Task: estimate the r2SCAN+rVV10 result for Y2GeCl2 in R-3m.
Answer: hole mass (in the ab plane) 0.69 m_e and hole mass (along c) 20 m_e

Task: estimate the r2SCAN+rVV10 result for C<sub>4</sub>H<sub>5</sub>O<sub>3</sub>F<sub>3</sub> in #5.
Answer: hole mass (along b) 5.0 m_e, hole mass (normal to the bc plane) 19 m_e and hole mass (along c) 45 m_e

Task: estimate the r2SCAN+rVV10 result for KBSe<sub>3</sub> in #9.
Answer: hole mass (at 9° from a) 0.75 m_e, hole mass (along b) 0.98 m_e and hole mass (at 9° from the normal to the ab plane) 2.8 m_e

Q: What does r2SCAN+rVV10 give for BaCaPI in R3m?
A: The hole mass (in the ab plane) is 3.5 m_e and the hole mass (along c) is 5.0 m_e.

Task: estimate the r2SCAN+rVV10 result for NiPt3O8 in R-3m.
Answer: hole mass (in the ab plane) 3.7 m_e and hole mass (along c) 13 m_e

Task: estimate the r2SCAN+rVV10 result for GeCPH<sub>6</sub>Cl<sub>3</sub> in #1.
Answer: hole mass (at 2° from the normal to the ac plane) 0.59 m_e, hole mass (at 16° from a) 1.1 m_e and hole mass (at 18° from the normal to the ab plane) 2.0 m_e

Q: What does r2SCAN+rVV10 give for C<sub>4</sub>H<sub>12</sub>CuN<sub>2</sub>O<sub>4</sub> in #14?
A: The hole mass (at 12° from a) is 3.9 m_e, the hole mass (at 12° from the normal to the ab plane) is 9.9 m_e and the hole mass (along b) is 34 m_e.

Task: estimate the r2SCAN+U result for NaPbVF<sub>6</sub> in #163.
Answer: hole mass (in the ab plane) 6.6 m_e and hole mass (along c) 3.8 m_e

Task: estimate the r2SCAN+rVV10 result for Na<sub>2</sub>BiInBr<sub>6</sub> in #146.
Answer: hole mass (in the ab plane) 1.2 m_e and hole mass (along c) 1.3 m_e

Q: What does r2SCAN+rVV10 give for C<sub>13</sub>H<sub>11</sub>Cl<sub>2</sub>N in #2?
A: The hole mass (at 23° from b) is 6.5 m_e, the hole mass (at 4° from c) is 20 m_e and the hole mass (at 3° from the normal to the bc plane) is 47 m_e.

Q: What does r2SCAN+U+rVV10 give for FeHBr<sub>4</sub> in #9?
A: The hole mass (at 14° from c) is 4.1 m_e, the hole mass (at 14° from the normal to the bc plane) is 17 m_e and the hole mass (along b) is 36 m_e.

Task: estimate the r2SCAN+rVV10 result for Rb<sub>6</sub>CaCl<sub>8</sub> in #148.
Answer: hole mass (in the ab plane) 11 m_e

Q: What does r²SCAN give for Ba<sub>4</sub>InIrO<sub>8</sub> in #65?
A: The hole mass (along a) is 3.2 m_e and the hole mass (along c) is 3.6 m_e.

Task: estimate the r²SCAN result for Lu<sub>11</sub>Y<sub>5</sub>O<sub>24</sub> in #1.
Answer: hole mass (at 8° from [011]) 3.7 m_e, hole mass (at 11° from [01−1]) 5.3 m_e and hole mass (at 7° from the normal to the bc plane) 6.1 m_e

Q: What does r²SCAN give for Ac<sub>5</sub>Ru<sub>2</sub>O<sub>12</sub> in #12?
A: The hole mass (along b) is 0.99 m_e and the hole mass (at 6° from c) is 39 m_e.

Task: estimate the r²SCAN result for RbCeO(AsO<sub>4</sub>) in #15.
Answer: hole mass (along c) 0.68 m_e and hole mass (normal to the bc plane) 33 m_e

Q: What does r²SCAN give for Cs<sub>2</sub>NpO<sub>4</sub>(O<sub>2</sub>) in #71?
A: The hole mass (along b) is 25 m_e and the hole mass (along a) is 29 m_e.

Q: What does r²SCAN give for olivine LiMgAsO<sub>4</sub>?
A: The hole mass (along b) is 1.8 m_e, the hole mass (along a) is 3.7 m_e and the hole mass (along c) is 7.6 m_e.

Q: What does r2SCAN+rVV10 give for Sr4Se3S in R-3m?
A: The hole mass (in the ab plane) is 0.84 m_e and the hole mass (along c) is 1.1 m_e.

Task: estimate the r2SCAN+rVV10 result for Li2CaSnBr6 in R3.
Answer: hole mass (in the ab plane) 2.6 m_e and hole mass (along c) 14 m_e

Q: What does r2SCAN+rVV10 give for Rb<sub>6</sub>AuBr<sub>3</sub>Cl<sub>2</sub> in #12?
A: The hole mass (along b) is 1.5 m_e.

Q: What does r2SCAN+rVV10 give for C<sub>11</sub>H<sub>10</sub>ClNO<sub>3</sub> in #4?
A: The hole mass (at 2° from the normal to the ab plane) is 30 m_e and the hole mass (along b) is 35 m_e.

Task: estimate the r²SCAN result for Cs<sub>2</sub>RbHgH<sub>5</sub> in #140.
Answer: hole mass (in the ab plane) 0.90 m_e and hole mass (along c) 1.5 m_e

Q: What does r2SCAN+rVV10 give for NpOBr<sub>4</sub> in #87?
A: The hole mass (in the ab plane) is 2.9 m_e and the hole mass (along c) is 1.3 m_e.

Task: estimate the r2SCAN+U+rVV10 result for manganese tetrafluoride in #62.
Answer: hole mass (along b) 7.0 m_e

Task: estimate the r²SCAN result for ZnSO4 in Pnma.
Answer: hole mass (along c) 1.3 m_e, hole mass (along b) 2.4 m_e and hole mass (along a) 7.5 m_e

Q: What does r²SCAN give for La<sub>2</sub>AgAlS<sub>5</sub> in #36?
A: The hole mass (along b) is 1.1 m_e, the hole mass (along c) is 3.1 m_e and the hole mass (along a) is 3.6 m_e.

Q: What does r2SCAN+U give for Fr2NaMo3F12 in R-3m?
A: The hole mass (in the ab plane) is 4.9 m_e and the hole mass (along c) is 46 m_e.

Q: What does r²SCAN give for Li<sub>6</sub>NI<sub>2</sub>F in #59?
A: The hole mass (along c) is 2.5 m_e, the hole mass (along a) is 5.2 m_e and the hole mass (along b) is 9.3 m_e.

Task: estimate the r²SCAN result for Ca<sub>4</sub>GeN<sub>4</sub> in #2.
Answer: hole mass (at 26° from [10−1]) 1.5 m_e, hole mass (at 17° from [111]) 3.3 m_e and hole mass (at 21° from [1−11]) 8.9 m_e

Task: estimate the r²SCAN result for RbNa<sub>2</sub>GaO<sub>3</sub> in #63.
Answer: hole mass (along c) 4.5 m_e, hole mass (along b) 5.7 m_e and hole mass (along a) 9.6 m_e

Task: estimate the r2SCAN+rVV10 result for RbAgLa<sub>2</sub>Br<sub>8</sub> in #10.
Answer: hole mass (at 3° from [101]) 0.74 m_e and hole mass (at 3° from [10−1]) 18 m_e